## CsCdAsSe3 (P21/c), V on As's site
DD-RSH-CAM results
double acceptor level (2−/−) above Ev: 2.58 eV
double acceptor level (2−/−) below Ec: 0.90 eV
triple acceptor level (3−/2−) above Ev: 2.92 eV
triple acceptor level (3−/2−) below Ec: 0.56 eV

## LiMg2InSe4 (Pmn21), N on Se's site, site 2a at 0 0.83 0.12
DD-RSH-CAM results
triple donor level (2+/3+) above Ev: 0.59 eV
triple donor level (2+/3+) below Ec: 3.32 eV
acceptor level (−/0) above Ev: 1.72 eV
acceptor level (−/0) below Ec: 2.19 eV

## CdIn4As4S (R3m, no. 160), As-on-S antisite defect
r²SCAN+rVV10 with HSE06 band edges results
acceptor level (−/0) above Ev: 0.04 eV
acceptor level (−/0) below Ec: 0.44 eV

## Ag2HgGeS4 (I-42m), Hg on Ag's site
r²SCAN with HSE06 band edges results
donor level (0/+) above Ev: 1.22 eV
donor level (0/+) below Ec: 0.01 eV